Formula, Symmetry, Case, experiment, Functional, Remark, Result
LaIrIn4, "Pmma, No. 51", "v_La^× center, 24-atom supercell, referenced to the pure elements", -, optB88-vdW, doubtful: it includes the strain energy of another functional's geometry, formation energy 2.39 eV
Fe4Pt5Cu, "P4/mmm, No. 123", -, -, r2SCAN, -, electric field gradient V_zz at Cu -0.50 ×10²¹ V/m²; copper electric field gradient (EFG) asymmetry parameter 0.00; absolute value of eQV_zz/h at the copper nucleus 2.64 MHz; highest pure quadrupole resonance frequency of copper 1.32 MHz
Y2CuGa, Fm-3m, -, -, r2SCAN, -, interband imaginary permittivity ε″ at 0.5 eV 30; interband imaginary permittivity ε″ at 0.75 eV 49; interband imaginary permittivity ε″ at 1 eV 20; interband imaginary permittivity ε″ at 1.25 eV 20; interband imaginary permittivity ε″ at 1.5 eV 23; interband imaginary permittivity ε″ at 2 eV 18
CsSi(P2O7)F, "P21, No. 4", -, -, HSE06, -, electronic part of the relative permittivity (ε_el) 2.32; refraction index 1.52; optical anisotropy Δn 0.016; sub-bandgap reflectance 0.043; electronic polarizability 12.7 Å³ per formula unit
Zr2TiIr3, Imma, -, -, r2SCAN, -, electric field gradient V_zz at Ti -1.82 ×10²¹ V/m²; titanium electric field gradient (EFG) asymmetry parameter 0.54; absolute value of eQV_zz/h at the titanium nucleus 10.9 MHz; highest pure quadrupole resonance frequency of titanium 2.26 MHz
cation-ordered wurtzite Zn3WN4, -, "N_i center, host decomposition products as atomic reservoirs", -, r2SCAN with HSE06 band edges, further charges may be stable, "formation energy (charge +2, Fermi level at VBM) 1.94 eV; formation energy (charge +1, Fermi level at VBM) 2.51 eV; formation energy (charge 0, Fermi level at VBM) 3.94 eV; formation energy (charge -1, Fermi level at VBM) 6.47 eV; formation energy (charge -2, Fermi level at VBM) 11.15 eV"
ordered Hf0.2Zr0.8Se2, "C2/m, No. 12", "P_Se center (site 3 of 5), on 1 of 30 sublattice sites", -, r2SCAN+D3(BJ), -, length of lattice vector a 13.82 Å; unit cell dimension b 3.778 Å; length of lattice vector c 14.46 Å; average nearest-neighbor distance at the 3-coordinate dopant site 2.536 Å; atomic volume change ΔΩ/Ω_0 -1.285 %
Ti2WAgAl8, "P4mm, No. 99", "Cd_Al center (next to 8 Al and 4 W), on 1 of 16 sublattice sites", -, MS2, "doubtful: a missing or small moment may come from starting with too little spin, or none", net μ_spin per cell 0.024 Bohr magnetons; max. atomic spin moment m_s 0.006 Bohr magnetons
C16H15FN2O4, "P-1, No. 2", -, -, r2SCAN+rVV10, -, average Bader charge of C 0.39 e; average Bader charge of H 0.13 e; average Bader charge of O -1.19 e; average Bader charge of N -1.34 e; average Bader charge of F -0.69 e
Cd2GeSiP4, I-4, interstitial Ni, -, "r2SCAN, against HSE06's band edges", -, donor ionization energy ΔE_D from the conduction band edge 1.65 eV; distance of the deepest charge transition level from the closer band edge 0.43 eV
Hg3ZrSe2Cl6, "P-3m1, No. 164", -, -, r2SCAN + SOC, -, r2SCAN-calculated gap including spin-orbit effects 3.13 eV
In5Te, Cmmm, -, -, r2SCAN, -, E_f -0.02 eV/atom
TlFe3(CO3)4, "C2, No. 5", -, -, r2SCAN+U, -, shortest C–O bond length 1.25 Å; shortest Fe–O bond length 1.97 Å; shortest Tl–O bond length 2.63 Å
ZnHg2S2Se, "Cmc21, No. 36", -, -, PET-OMat-S (machine-learned potential), -, cell volume per atom 25.7 Å3/atom
film of cubic Ge(100) on tetragonal HfO2(001), -, -, "the interface of Ge with HfO2: valence band offset 3 eV (Ge's edge is the higher, film, oxide grown by MOCVD, internal photoemission), conduction band offset 2 eV (HfO2's edge is the higher, ALD film, internal photoemission)", r2SCAN+rVV10 with HSE06 band edges, -, VBO (Ge − HfO2) 4.70 eV; CBO (Ge − HfO2) -0.936 eV
Nb5Cu4Ge4, "I4/m, No. 87", -, -, r2SCAN, -, density of states at the Fermi level 0.29 per eV per atom
BaSr2AlO4F, I4/mcm, Ni on Al's site, -, HSE06, -, E(+1/0) - E_VBM 0.31 eV; donor ionization energy (+1/0) 5.81 eV; acceptor ionization energy (0/-1) 2.27 eV; E_CBM - E(0/-1) 3.84 eV; E(-1/-2) - E_VBM 4.68 eV; E_CBM - E(-1/-2) 1.44 eV
Mo2Si5C7, "R3m, No. 160", -, -, r2SCAN, -, average DOS within approximately ±0.4 eV of the Fermi level 0.254 states/eV per atom
SnZrGe2O8, "P-42m, No. 111", -, -, MACE-MPA-0 (machine-learned potential), without LO-TO splitting, top zone-centre optical mode 780 1/cm
NbPd12In3, "P4/mmm, No. 123", -, -, r2SCAN, -, calculated VBM–CBM gap 0.00 eV
Zr3AlB4, "Pmmm, No. 47", -, -, r2SCAN, -, average Bader volume of Zr 13.1 Å^3; average Bader volume of Al 15.9 Å^3; average Bader volume of B 10.9 Å^3
CaInAlS4, Cmcm, "(001) surface, ending in half a plane of Ca over S", -, r2SCAN, -, E_surf 0.55 J/m²
Mn4OF6, "P42/nmc, No. 137", -, -, HSE06, -, electronic part of the relative permittivity (ε_el) 2.65; refraction index 1.63; optical anisotropy Δn 0.013; sub-bandgap reflectance 0.057; electronic polarizability 11.2 Å³ per formula unit
La2V3Ge4, P21/c, -, -, r2SCAN, -, n(La 5d) per atom summed over filled states 2.4; occupied La 5d band centre relative to E_F -2.73 eV; n(La 4f) per atom summed over filled states 0.2; occupied La 4f band centre relative to E_F -1.59 eV; n(V 3d) per atom summed over filled states 3.8; occupied V 3d band centre relative to E_F -1.44 eV
La2Pd3Al4Ge, "P-4m2, No. 115", -, -, r2SCAN, -, volume-specific absorption cross-section σ_abs/V of a small sphere in H₂O (400–700 nm) 22 μm²/μm³; volume-specific absorption cross-section σ_abs/V of a small sphere in H₂O (700–1350 nm) 6.1 μm²/μm³
CaYIn, P63/mmc, -, -, r2SCAN, -, modulus of elasticity in shear 32.4 GPa; tensile modulus 78.5 GPa; lateral contraction ratio ν 0.21; density 4.63 g/cc; bulk modulus (K) 44.8 GPa; elastic anisotropy index Aᵁ 0.10
CoPt, "Cmcm, No. 63", -, -, r2SCAN, -, unscreened plasma frequency 5.98 eV; rms Fermi velocity ⟨v_F²⟩^(1/2) 5.57 ×10⁵ m/s; ρ_0 × λ 9.63 ×10⁻¹⁶ Ω m²; lowest plasma frequency ω_p 5.04 eV; Drude plasma energy (maximum over directions) 6.87 eV; ρ_0λ along the best axis 7.36 ×10⁻¹⁶ Ω m²
Ca4ZnO5, "I4, No. 79", -, -, r2SCAN, -, E_above_hull 61 meV per atom; cohesive energy per atom 5.24 eV/atom; density 3.90 g/cc
LaTe2O5Br, I4/mmm, -, -, r2SCAN+rVV10, -, cell volume per atom 15.3 Å3/atom
silver chromate, "Fd-3m, No. 227", negative charge carriers (e⁻), -, HSE06 + SOC, -, maximum S²σ/τ at 300 K 31 ×10¹⁰ W/(m K² s); maximum S²σ/τ at 600 K 52 ×10¹⁰ W/(m K² s); maximum S²σ/τ at 900 K 55 ×10¹⁰ W/(m K² s)
Ca3CdO4, "Pmmn, No. 59", -, -, HSE06, -, calculated minimum direct band gap 3.73 eV
RbNa2NbO4, "I-42m, No. 121", -, -, r2SCAN, -, E_f -2.40 eV/atom